First-principles data

When hexagonal NbSn₆V₆ (P6/mmm, hexagonal) is calculated with DFT-r2SCAN, the electric field gradient Vzz at Nb is -4.48 ×10²¹ V/m², the asymmetry parameter of the electric field gradient at Nb is 0.33, the abs(CQ) for Nb is 34.7 MHz, the highest pure quadrupole resonance frequency of niobium is 5.72 MHz, the electric field gradient Vzz at V is -6.22 ×10²¹ V/m² and the asymmetry parameter of the electric field gradient at V is 0.64.

When ScHfRh2 (P4/mmm) is calculated with DFT-r2SCAN, the electric field gradient Vzz at Sc is 1.09 ×10²¹ V/m², the asymmetry parameter of the electric field gradient at Sc is 0.00, the abs(CQ) for Sc is 5.80 MHz, the highest pure quadrupole resonance frequency of scandium is 1.24 MHz, the electric field gradient Vzz at Hf is 0.53 ×10²¹ V/m² and the asymmetry parameter of the electric field gradient at Hf is 0.00.

We ran r2SCAN+rVV10 on monoclinic AsCsS₂ (C2/c, monoclinic) and found that its electric field gradient Vzz at Cs is -7.66 ×10²¹ V/m², its asymmetry parameter of the electric field gradient at Cs is 0.85, its abs(CQ) for Cs is 0.635 MHz, its highest pure quadrupole resonance frequency of cesium is 0.126 MHz, its electric field gradient Vzz at As is -17.6 ×10²¹ V/m² and its asymmetry parameter of the electric field gradient at As is 0.83.

We ran DFT-r2SCAN on tetragonal AgGa₇Mg₂ (P4̄m2, tetragonal) and found that its electric field gradient Vzz at Mg is 0.54 ×10²¹ V/m², its asymmetry parameter of the electric field gradient at Mg is 0.35, its abs(CQ) for Mg is 2.59 MHz, its highest pure quadrupole resonance frequency of magnesium is 0.759 MHz, its electric field gradient Vzz at Ag is -1.79 ×10²¹ V/m² and its asymmetry parameter of the electric field gradient at Ag is 0.00.

When tetragonal Sn₂YZn (P4/mmm, tetragonal) is calculated with DFT-r2SCAN, the electric field gradient Vzz at Y is -0.13 ×10²¹ V/m², the asymmetry parameter of the electric field gradient at Y is 0.00, the electric field gradient Vzz at Zn is 2.21 ×10²¹ V/m², the asymmetry parameter of the electric field gradient at Zn is 0.00, the abs(CQ) for Zn is 6.53 MHz and the highest pure quadrupole resonance frequency of zinc is 1.96 MHz.

When tetragonal IrNbNi₂ (P4/mmm, tetragonal) is calculated with DFT-r2SCAN, the electric field gradient Vzz at Nb is 2.70 ×10²¹ V/m², the asymmetry parameter of the electric field gradient at Nb is 0.00, the abs(CQ) for Nb is 20.9 MHz, the highest pure quadrupole resonance frequency of niobium is 3.48 MHz, the electric field gradient Vzz at Ni is 2.63 ×10²¹ V/m² and the asymmetry parameter of the electric field gradient at Ni is 0.79.

When Sr2Au6Si3 (P-62m) is calculated with DFT-r2SCAN, the electric field gradient Vzz at Sr is 1.52 ×10²¹ V/m², the asymmetry parameter of the electric field gradient at Sr is 0.00, the abs(CQ) for Sr is 11.2 MHz and the highest pure quadrupole resonance frequency of strontium is 1.87 MHz.

We ran DFT-r2SCAN on tetragonal InSrZn₃ (I4mm, tetragonal) and found that its electric field gradient Vzz at Sr is 1.73 ×10²¹ V/m², its asymmetry parameter of the electric field gradient at Sr is 0.00, its abs(CQ) for Sr is 12.8 MHz, its highest pure quadrupole resonance frequency of strontium is 2.13 MHz, its electric field gradient Vzz at In is 1.88 ×10²¹ V/m² and its asymmetry parameter of the electric field gradient at In is 0.00.

We ran r2SCAN+rVV10 on monoclinic CaLa₂Te₆Y₃ (C2/m, monoclinic) and found that its electric field gradient Vzz at Ca is -0.14 ×10²¹ V/m², its asymmetry parameter of the electric field gradient at Ca is 0.00, its abs(CQ) for Ca is 0.135 MHz, its highest pure quadrupole resonance frequency of calcium is 0.029 MHz, its electric field gradient Vzz at La is 0.58 ×10²¹ V/m² and its asymmetry parameter of the electric field gradient at La is 0.02.

We ran DFT-r2SCAN on RbKTl2O2 (Cm) and found that its electric field gradient Vzz at Rb is 2.87 ×10²¹ V/m², its asymmetry parameter of the electric field gradient at Rb is 1, its abs(CQ) for Rb is 9.27 MHz, its highest pure quadrupole resonance frequency of rubidium is 5.35 MHz, its electric field gradient Vzz at K is -0.94 ×10²¹ V/m² and its asymmetry parameter of the electric field gradient at K is 0.07.

We ran r2SCAN+rVV10 on orthorhombic Br₅CdCuTl₂ (Cmc2₁, orthorhombic) and found that its electric field gradient Vzz at Cu is 4.95 ×10²¹ V/m², its asymmetry parameter of the electric field gradient at Cu is 0.25, its abs(CQ) for Cu is 26.3 MHz, its highest pure quadrupole resonance frequency of copper is 13.3 MHz, its electric field gradient Vzz at Cd is -2.72 ×10²¹ V/m² and its asymmetry parameter of the electric field gradient at Cd is 0.95.

We ran DFT-r2SCAN on monoclinic Al₉Ni₃Sc₂ (C2/c, monoclinic) and found that its electric field gradient Vzz at Sc is -0.61 ×10²¹ V/m², its asymmetry parameter of the electric field gradient at Sc is 0.76, its abs(CQ) for Sc is 3.24 MHz and its highest pure quadrupole resonance frequency of scandium is 0.650 MHz.

We ran DFT-r2SCAN on orthorhombic Co₃Ir₃Nb₂ (Pmmm, orthorhombic) and found that its electric field gradient Vzz at Nb is -2.01 ×10²¹ V/m², its asymmetry parameter of the electric field gradient at Nb is 0.92, its abs(CQ) for Nb is 15.6 MHz and its highest pure quadrupole resonance frequency of niobium is 2.41 MHz.

We ran DFT-r2SCAN on monoclinic AcO₆ReTl₂ (C2/m, monoclinic) and found that its electric field gradient Vzz at Tl is 2.11 ×10²¹ V/m², its asymmetry parameter of the electric field gradient at Tl is 0.19, its electric field gradient Vzz at Ac is -18.3 ×10²¹ V/m², its asymmetry parameter of the electric field gradient at Ac is 0.37, its electric field gradient Vzz at Re is -5.92 ×10²¹ V/m² and its asymmetry parameter of the electric field gradient at Re is 0.34.

We ran DFT-r2SCAN on Sr2Cu(PO4)2 (C2/m) and found that its electric field gradient Vzz at Sr is -5.05 ×10²¹ V/m², its asymmetry parameter of the electric field gradient at Sr is 0.39, its abs(CQ) for Sr is 37.3 MHz, its highest pure quadrupole resonance frequency of strontium is 6.13 MHz, its electric field gradient Vzz at Cu is -6.61 ×10²¹ V/m² and its asymmetry parameter of the electric field gradient at Cu is 0.11.

We ran DFT-r2SCAN on monoclinic Ca₈InPd₂ (C2/m, monoclinic) and found that its electric field gradient Vzz at Pd is -1.80 ×10²¹ V/m², its asymmetry parameter of the electric field gradient at Pd is 0.34, its abs(CQ) for Pd is 28.7 MHz, its highest pure quadrupole resonance frequency of palladium is 8.43 MHz, its electric field gradient Vzz at In is -1.26 ×10²¹ V/m² and its asymmetry parameter of the electric field gradient at In is 0.96.

When tetragonal Ga₁₂La₂Rh (P4/nbm, tetragonal) is calculated with DFT-r2SCAN, the electric field gradient Vzz at La is 1.96 ×10²¹ V/m², the asymmetry parameter of the electric field gradient at La is 0.76, the abs(CQ) for La is 9.78 MHz, the highest pure quadrupole resonance frequency of lanthanum is 1.97 MHz, the electric field gradient Vzz at Rh is -1.14 ×10²¹ V/m² and the asymmetry parameter of the electric field gradient at Rh is 0.00.

When trigonal I₆RbSbV (P312, trigonal) is calculated with r2SCAN+U+rVV10, the electric field gradient Vzz at Rb is -1.66 ×10²¹ V/m², the asymmetry parameter of the electric field gradient at Rb is 0.00, the abs(CQ) for Rb is 5.36 MHz, the highest pure quadrupole resonance frequency of rubidium is 2.68 MHz, the electric field gradient Vzz at V is 0.121 ×10²¹ V/m² and the asymmetry parameter of the electric field gradient at V is 0.03.

We ran r2SCAN+rVV10 on triclinic HI₃Li (P1̄, triclinic) and found that its electric field gradient Vzz at Li is 0.048 ×10²¹ V/m², its asymmetry parameter of the electric field gradient at Li is 0.16, its abs(CQ) for Li is 0.046 MHz, its highest pure quadrupole resonance frequency of lithium is 0.023 MHz, its electric field gradient Vzz at H is 1.11 ×10²¹ V/m² and its asymmetry parameter of the electric field gradient at H is 0.05.

When orthorhombic magnesium selenate (Cmcm, orthorhombic) is calculated with DFT-r2SCAN, the electric field gradient Vzz at Mg is -1.44 ×10²¹ V/m², the asymmetry parameter of the electric field gradient at Mg is 0.28, the abs(CQ) for Mg is 6.95 MHz, the highest pure quadrupole resonance frequency of magnesium is 2.05 MHz, the electric field gradient Vzz at Se is -1.98 ×10²¹ V/m² and the asymmetry parameter of the electric field gradient at Se is 0.96.

We ran DFT-r2SCAN on tetragonal As₂IrRhSr (I4̄m2, tetragonal) and found that its electric field gradient Vzz at As is -4.36 ×10²¹ V/m², its asymmetry parameter of the electric field gradient at As is 0.22, its abs(CQ) for As is 32.8 MHz and its highest pure quadrupole resonance frequency of arsenic is 16.5 MHz.

When cubic F₁₂KLi₃Mn₄ (Im3̄, cubic) is calculated with r2SCAN+U, the electric field gradient Vzz at K is 0.00 ×10²¹ V/m², the electric field gradient Vzz at Li is 0.33 ×10²¹ V/m², the asymmetry parameter of the electric field gradient at Li is 0.09, the abs(CQ) for Li is 0.315 MHz, the highest pure quadrupole resonance frequency of lithium is 0.158 MHz and the electric field gradient Vzz at Mn is 0.99 ×10²¹ V/m².

We ran r2SCAN+U on rhombohedral CoCr₂Fe₃O₂₄P₆ (R3, rhombohedral) and found that its electric field gradient Vzz at Co is -19.7 ×10²¹ V/m², its asymmetry parameter of the electric field gradient at Co is 0.00, its abs(CQ) for Co is 200 MHz and its highest pure quadrupole resonance frequency of cobalt is 42.9 MHz.

We ran r2SCAN+rVV10 on Sr2H2IBr (P4mm) and found that its electric field gradient Vzz at H is 0.064 ×10²¹ V/m², its asymmetry parameter of the electric field gradient at H is 0.18, its abs(CQ) for H is 0.0044 MHz, its highest pure quadrupole resonance frequency of hydrogen is 0.0035 MHz, its electric field gradient Vzz at I is 2.33 ×10²¹ V/m² and its asymmetry parameter of the electric field gradient at I is 0.00.

We ran r2SCAN+rVV10 on rhombohedral Pu₃Rb₄S₈Sc (R3̄m, rhombohedral) and found that its electric field gradient Vzz at Sc is 0.49 ×10²¹ V/m², its asymmetry parameter of the electric field gradient at Sc is 0.00, its abs(CQ) for Sc is 2.60 MHz and its highest pure quadrupole resonance frequency of scandium is 0.557 MHz.

We ran r2SCAN+U on MnV(P2O7)2 (P1) and found that its electric field gradient Vzz at Mn is -6.28 ×10²¹ V/m², its asymmetry parameter of the electric field gradient at Mn is 0.24, its abs(CQ) for Mn is 50.1 MHz, its highest pure quadrupole resonance frequency of manganese is 14.9 MHz, its electric field gradient Vzz at V is -1.40 ×10²¹ V/m² and its asymmetry parameter of the electric field gradient at V is 0.66.

We ran DFT-r2SCAN on CaIr3Si2 (P6/mmm) and found that its electric field gradient Vzz at Ca is 1.00 ×10²¹ V/m², its asymmetry parameter of the electric field gradient at Ca is 0.00, its abs(CQ) for Ca is 0.987 MHz, its highest pure quadrupole resonance frequency of calcium is 0.211 MHz, its electric field gradient Vzz at Si is -3.23 ×10²¹ V/m² and its asymmetry parameter of the electric field gradient at Si is 0.00.

When Ni4IrPd (P4/mmm) is calculated with DFT-r2SCAN, the electric field gradient Vzz at Pd is 2.21 ×10²¹ V/m², the asymmetry parameter of the electric field gradient at Pd is 0.00, the abs(CQ) for Pd is 35.3 MHz and the highest pure quadrupole resonance frequency of palladium is 10.6 MHz.

We ran DFT-r2SCAN on monoclinic N₂PS₃Y₆ (C2/m, monoclinic) and found that its electric field gradient Vzz at P is -0.69 ×10²¹ V/m², its asymmetry parameter of the electric field gradient at P is 0.54, its electric field gradient Vzz at N is -0.69 ×10²¹ V/m², its asymmetry parameter of the electric field gradient at N is 0.17, its abs(CQ) for N is 0.342 MHz and its highest pure quadrupole resonance frequency of nitrogen is 0.271 MHz.

When monoclinic FeSbTe (P2₁/c, monoclinic) is calculated with DFT-r2SCAN, the electric field gradient Vzz at Te is -10.1 ×10²¹ V/m² and the asymmetry parameter of the electric field gradient at Te is 0.89.

When cubic Cu₇Zn (Fm3̄m, cubic) is calculated with DFT-r2SCAN, the electric field gradient Vzz at Zn is 0.00 ×10²¹ V/m².

We ran DFT-r2SCAN on rhombohedral K₃O₆Pt₂ (R3̄, rhombohedral) and found that its electric field gradient Vzz at K is 2.07 ×10²¹ V/m², its asymmetry parameter of the electric field gradient at K is 0.60, its abs(CQ) for K is 3.02 MHz and its highest pure quadrupole resonance frequency of potassium is 1.60 MHz.